DFT results

[PBE+U] Pb2ZnV2O8 [Cmce]: conventional cell volume = 822.1 Å³, number of formula units Z = 4
[PBE] KLaHf2O6 [Fm-3m]: unit cell volume = 562.7 Å³, number of formula units Z = 4
[r2SCAN] CaY3Ir8 [R3m]: unit-cell volume (hexagonal axes, 36 atoms) = 642.2 Å³
[optPBE-vdW] Sn3SiGe [R3m]: volume of the unit cell (hexagonal axes) = 923.9 Å³, number of formula units Z = 6
[PET-MAD-S 1.6 (machine-learned potential)] TlBe2BO3F2 [R32]: conventional cell volume (hexagonal axes) = 336.0 Å³, number of atoms in the cell = 27
[r2SCAN] Ni3Pd5Ag [I4mm]: unit cell volume (18 atoms) = 249.3 Å³
[rigid-ion Morse (force field)] Sn2GeSiO8 [I-4]: volume of the unit cell = 251.8 Å³, number of formula units Z = 2, volume per atom = 10.49 Å³
[r2SCAN] Er3Fe2Ge3 [Cmcm]: conventional cell volume = 610.6 Å³, number of atoms in the cell = 32, volume per atom = 19.08 Å³